Simulation summary

Q: What does r2SCAN+rVV10 give for CsNp₂Se₆ in C2/m?
A: The density of states at the Fermi level is 0.35 per eV per atom.

Q: What does r²SCAN give for Na on Zn's site next to a vacancy of Zn in wurtzite ZnO in P63mc (remark: the host may rearrange around Na_Zn–v_Zn(0))?
A: The (0/2-) level relative to the valence band maximum is 0.35 eV.

Task: estimate the r2SCAN+rVV10 shifted to the HSE06 gap result for CsLi₂P in Pmmn.
Answer: refractive index in the long-wavelength limit 2.35, electronic part of the relative permittivity (ε_el) 5.53, n at 589 nm 2.71, long-wavelength birefringence 0.167, Δn(589 nm) 0.313 and threshold energy for direct absorption of 1 per micrometer 2.22 eV

Q: What does HSE06 with spin–orbit coupling give for electrons in RbCu2Br3 in Cmcm?
A: The maximum S²σ/τ at 300 K is 2.3 ×10¹⁰ W/(m K² s), the maximum S²σ/τ at 600 K is 6.4 ×10¹⁰ W/(m K² s) and the maximum S²σ/τ at 900 K is 11 ×10¹⁰ W/(m K² s).